Compound & Symmetry & System & Functional & Median mean free path Λ of thermal energy carriers [nm] & Median group speed of heat-conducting phonon modes [km s⁻¹] & Median phonon scattering time for heat-carrying modes [ps] \\
\hline
Y(SeO3)F & P21/c & at 600 K & r²SCAN & 9.0 & 2.6 & 2.8 \\